Calculated properties

At the r2SCAN level, Li4TeO5 (P-1) shows a density-of-states mass of conduction electrons of 0.71 m_0, a conduction-band effective DOS at 300 K of 1.5e+19 cm^-3, a spacing of the two lowest CBs of 1.45 eV, a hole effective mass of 3.8 m_0, a mh* (DOS) of 6.9 m_0 and a 300 K effective density of valence-band states NV of 4.5e+20 cm^-3.
At the HSE06 level, GaRuSbO6 (P42nm) shows a high-frequency dielectric constant of 5.23, an optical refractive index of 2.29, an optical anisotropy Δn of 0.200, a R (below Eg) of 0.153 and an electronic polarisability of 13.5 Å³ per formula unit.
At the HSE06 level, RbGdP2S6 (P-1) shows a calculated band gap of 3.39 eV.
According to r2SCAN+rVV10, magnesium nickel sulfide (MgNi3S4) (P-43m) (+4.5% shear strain between [001] and [110]) has a density of states within about 0.2 eV of the Fermi energy of 0.785 states/eV per atom, a strain energy per atom of 2.750 meV atom⁻¹ and a shear stress of 1.131 GPa.